Calculated properties

formula, symmetry, functional, result
Pt6Pd5Sb, #71, r2SCAN meta-GGA, unit cell volume (Z = 2) 371.3 Å³
Ga3RuMg2, #166, OFR2, "conventional cell volume (hexagonal axes, Z = 3) 289.0 Å³; volume per atom 16.05 Å³"
InBAs2, R3m, PW91, "volume of the conventional unit cell (hexagonal axes, 12 atoms) 261.4 Å³"
CuLuO2, #194, optB88-vdW, cell volume 119.1 Å³; number of atoms in the cell 8
cubic perovskite cesium cadmium fluoride, #221, r2SCAN meta-GGA, unit cell volume 89.69 Å³; number of atoms in the cell 5
BiKO2, #166, SevenNet-0 (machine-learned potential), "unit cell volume (hexagonal axes, Z = 3) 216.3 Å³"
Cu5Ru, #123, HSE06 hybrid DFT, volume of the unit cell 73.17 Å³; number of formula units Z 1
Mn5LiF12, #65, PBE+U, unit cell volume 466.6 Å³; number of atoms in the cell 36
WMnFeAl, F-43m, SevenNet-0 (machine-learned potential), unit cell volume 204.0 Å³; number of atoms in the cell 16; volume per atom 12.75 Å³
CsCl-type magnesium oxide, -, WC, unit cell volume 18.38 Å³; number of atoms in the cell 2
PdFeOCl3, #31, r²SCAN+U+rVV10, volume of the unit cell (Z = 2) 235.0 Å³
RbCH4(HF2), #36, r²SCAN+D3, volume of the unit cell 394.2 Å³; number of formula units Z 4
Tl3SbS3, #160, PET-MAD-S 1.6 (machine-learned potential), volume of the conventional unit cell (hexagonal axes) 610.1 Å³; number of formula units Z 3
Rh3IrMo4, #139, r2SCAN meta-GGA, unit cell volume (Z = 2) 232.9 Å³; volume per atom 14.55 Å³
Ge4SSeTe2, #160, r2SCAN meta-GGA, unit cell volume (hexagonal axes) 602.9 Å³; number of formula units Z 3
TaLuN2, #194, DFT (PBEsol), unit-cell volume 90.80 Å³; number of atoms in the cell 8
TiZnCu2Se4, #121, SevenNet-0 (machine-learned potential), unit-cell volume 363.7 Å³; number of formula units Z 2
In2AuCa, #63, r2SCAN meta-GGA, unit-cell volume (Z = 4) 378.2 Å³
orthorhombic SnTi3, -, r²SCAN+D3(BJ), cell volume 279.1 Å³; number of formula units Z 4
Ba3Mn2Fe2O8, P-4, r2SCAN meta-GGA, cell volume (15 atoms) 258.3 Å³
B2 IrAl, Pm-3m, BLYP, unit cell volume (2 atoms) 28.67 Å³; volume per atom 14.34 Å³
AlRu2Ta, #123, DFT (PBE), unit cell volume (Z = 1) 59.01 Å³
ZrCoCe2O6, #225, DFT (PBE), conventional cell volume 503.6 Å³; number of formula units Z 4; volume per atom 12.59 Å³
Sn7Sc2, #119, DFT (PBEsol), unit cell volume 879.1 Å³; number of formula units Z 4
InAlP2, P3m1, PET-OMat-S (machine-learned potential), conventional cell volume (4 atoms) 93.99 Å³; volume per atom 23.50 Å³
3R-gallium selenide, -, rVV10, "unit-cell volume (hexagonal axes, 12 atoms) 307.5 Å³; volume per atom 25.63 Å³"
zinc silicon arsenide, #33, r2SCAN meta-GGA, unit-cell volume 343.8 Å³; number of formula units Z 4; volume per atom 21.48 Å³
Mn4CaO8, #59, r²SCAN+U, unit cell volume (26 atoms) 328.1 Å³
filled beta-cristobalite-type TaCsN2, -, DFT-LDA, unit cell volume (Z = 8) 686.0 Å³
Zn2CdOTe2, #8, MACE-MPA-0 (machine-learned potential), cell volume V (Z = 2) 287.1 Å³
B19 PtMo, -, MS2, volume of the conventional unit cell 59.52 Å³; number of atoms in the cell 4
PdCrSe3, P-1, r²SCAN+rVV10, unit cell volume 796.8 Å³; number of atoms in the cell 40